DFT results

When Li2SnF6 (R3) is calculated with DFT (r2SCAN), the unit cell volume (hexagonal axes) is 314.3 Å³ and the number of atoms in the cell is 27. We ran DFT (r2SCAN) on Gd3InN (Pm-3m) and found that its unit cell volume is 116.0 Å³ and its number of atoms in the cell is 5. We ran PET-OMat-S (machine-learned potential) on sinoite (Si2N2O) and found that its unit cell volume (Z = 4) is 243.1 Å³. When MgHfS3 (R3c) is calculated with DFT (r2SCAN), the unit cell volume (hexagonal axes) is 622.2 Å³ and the number of formula units Z is 6. We ran DFT (r2SCAN) on Pb3Be3S2Se4 (Cm) and found that its unit cell volume is 603.6 Å³, its number of formula units Z is 2 and its volume per atom is 25.15 Å³. We ran r²SCAN+rVV10 on Ti2GeO6 (P42/mnm) and found that its unit cell volume (Z = 2) is 179.8 Å³. When Sr2ZnAsSb (Cmc2_1, orthorhombic) is calculated with DFT (PBEsol), the unit cell volume (20 atoms) is 582.7 Å³. We ran DFT (PBEsol) on NbRhNi intermetallic (I4mm, tetragonal) and found that its unit cell volume is 83.43 Å³ and its number of atoms in the cell is 6. When BaAl2B2O7 (R32, rhombohedral) is calculated with DFT (r2SCAN), the unit cell volume (hexagonal axes) is 539.9 Å³, the number of atoms in the cell is 36 and the volume per atom is 15.00 Å³. When Nb2WMoCo8 (P3m1) is calculated with SevenNet-l3i5 (machine-learned potential), the unit cell volume is 149.6 Å³ and the number of formula units Z is 1. When strontium boride (SrB2) (P6/mmm, hexagonal) is calculated with DFT (r2SCAN), the unit cell volume is 41.92 Å³ and the number of formula units Z is 1. When Ba3Rh3Al2 intermetallic (P-62m, hexagonal) is calculated with vdW-DF3-opt2, the unit cell volume is 218.0 Å³, the number of atoms in the cell is 8 and the volume per atom is 27.25 Å³.